Calculated properties

ordered SrRu2GeAs0.5P0.5 [#38] ((100)-plane biaxial strain: +2%) was studied in HSE06, where its lowest optical phonon at the zone centre (negative if imaginary) equals 102.8 cm⁻¹.
Within BEEF-vdW, NaSbTe2 [#99] is found to have a lowest optical phonon at the zone centre (negative if imaginary) of -86.02 cm⁻¹.
Within PBEsol, chalcopyrite-type NaPN2 is found to have a lowest optical phonon at the zone centre (negative if imaginary) of 148.8 cm⁻¹, a mean electronic relative permittivity of 4.068, a long-wavelength refractive index (mean over directions) of 2.017 and a birefringence (extraordinary less ordinary index) of -0.015.
L21 TaCo2Al (-2.25% axial strain along [110] at fixed cross-section) was studied in PBEsol, where its lowest optical phonon at the zone centre (negative if imaginary) equals 201.4 cm⁻¹.